Simulation summary

When conduction electrons in Sc2MoO6 in P42/mnm is calculated with HSE06+SOC, the thermoelectric power (TEP) at 300 K with doping of 1e+18 per cubic centimetre is -651 uV/K, the thermoelectric power (TEP) at 300 K with doping of 1e+19 per cubic centimetre is -453 uV/K, the thermoelectric power (TEP) at 300 K with doping of 1e+20 per cubic centimetre is -258 uV/K and the thermoelectric power (TEP) at 300 K with doping of 1e+21 per cubic centimetre is -87 uV/K. We ran HSE06+SOC on conduction electrons in HfTiO4 in Cmmm and found that its thermoelectric power (TEP) at 300 K with doping of 1e+18 per cubic centimetre is -590 uV/K, its thermoelectric power (TEP) at 300 K with doping of 1e+19 per cubic centimetre is -396 uV/K, its thermoelectric power (TEP) at 300 K with doping of 1e+20 per cubic centimetre is -227 uV/K and its thermoelectric power (TEP) at 300 K with doping of 1e+21 per cubic centimetre is -106 uV/K. We ran r2SCAN+SOC on electrons in NdScO3 in Pnma and found that its thermoelectric power (TEP) at 300 K with doping of 1e+18 per cubic centimetre is -642 uV/K, its thermoelectric power (TEP) at 300 K with doping of 1e+19 per cubic centimetre is -445 uV/K, its thermoelectric power (TEP) at 300 K with doping of 1e+20 per cubic centimetre is -254 uV/K and its thermoelectric power (TEP) at 300 K with doping of 1e+21 per cubic centimetre is -109 uV/K. We ran r2SCAN+SOC on conduction electrons in BaCuP in P63/mmc (remark: The undoped crystal's own electrons and holes change the coefficient by 10 μV/K or more up to 10²⁰ per cm³ at 300 K, up to 10²¹ at 600 K and up to 10²¹ at 900 K, and the second set's often at heavier doping and lower temperature too. Those values, of which some even have their sign reversed, hang on the overlap, and on giving electrons and holes the same relaxation time. r2SCAN can close a real gap. HSE06 gives these bands no gap) and found that its thermoelectric power (TEP) at 300 K with doping of 1e+18 per cubic centimetre is -1 uV/K, its thermoelectric power (TEP) at 300 K with doping of 1e+19 per cubic centimetre is -1 uV/K, its thermoelectric power (TEP) at 300 K with doping of 1e+20 per cubic centimetre is -3 uV/K and its thermoelectric power (TEP) at 300 K with doping of 1e+21 per cubic centimetre is -19 uV/K. We ran HSE06+SOC on p-type carriers in Li2PtH2 in Immm and found that its thermoelectric power (TEP) at 300 K with doping of 1e+18 per cubic centimetre is 5 uV/K, its thermoelectric power (TEP) at 300 K with doping of 1e+19 per cubic centimetre is 5 uV/K, its thermoelectric power (TEP) at 300 K with doping of 1e+20 per cubic centimetre is 5 uV/K and its thermoelectric power (TEP) at 300 K with doping of 1e+21 per cubic centimetre is 2 uV/K. When electrons in TiRhAs in F-43m is calculated with r2SCAN+SOC (remark: The undoped crystal's own electrons and holes change the coefficient by 10 μV/K or more up to 10¹⁸ per cm³ at 900 K, and the second set's often at heavier doping and lower temperature too. Those values hang on the gap, and on giving electrons and holes the same relaxation time. r2SCAN usually makes a gap too narrow. HSE06 gives these bands a gap of 1.59 eV), the thermoelectric power (TEP) at 300 K with doping of 1e+18 per cubic centimetre is -537 uV/K, the thermoelectric power (TEP) at 300 K with doping of 1e+19 per cubic centimetre is -340 uV/K, the thermoelectric power (TEP) at 300 K with doping of 1e+20 per cubic centimetre is -159 uV/K and the thermoelectric power (TEP) at 300 K with doping of 1e+21 per cubic centimetre is -66 uV/K. We ran r2SCAN+SOC on p-type carriers in SrCaGe in Pnma (remark: The undoped crystal's own electrons and holes change the coefficient by 10 μV/K or more up to 10¹⁸ per cm³ at 600 K and up to 10¹⁹ at 900 K, and the second set's often at heavier doping and lower temperature too. Those values, of which some even have their sign reversed, hang on the gap, and on giving electrons and holes the same relaxation time. r2SCAN usually makes a gap too narrow) and found that its thermoelectric power (TEP) at 300 K with doping of 1e+18 per cubic centimetre is 566 uV/K, its thermoelectric power (TEP) at 300 K with doping of 1e+19 per cubic centimetre is 369 uV/K, its thermoelectric power (TEP) at 300 K with doping of 1e+20 per cubic centimetre is 184 uV/K and its thermoelectric power (TEP) at 300 K with doping of 1e+21 per cubic centimetre is 49 uV/K. When conduction electrons in SrZrV2O8 in C2/m is calculated with HSE06+SOC, the thermoelectric power (TEP) at 300 K with doping of 1e+18 per cubic centimetre is -535 uV/K, the thermoelectric power (TEP) at 300 K with doping of 1e+19 per cubic centimetre is -339 uV/K, the thermoelectric power (TEP) at 300 K with doping of 1e+20 per cubic centimetre is -159 uV/K and the thermoelectric power (TEP) at 300 K with doping of 1e+21 per cubic centimetre is -34 uV/K.